formula; symmetry; method; reflectivity for light of wavelength 450 nm [%]; reflectivity for light of wavelength 550 nm [%]; reflectivity for light of wavelength 633 nm [%]; reflectivity for light of wavelength 650 nm [%]
La2Pt2Cu; C2/m; DFT-r2SCAN; 45; 45; 49; 50
Sc3Pd5Ag; P63/mcm; DFT-r2SCAN; 44; 41; 41; 41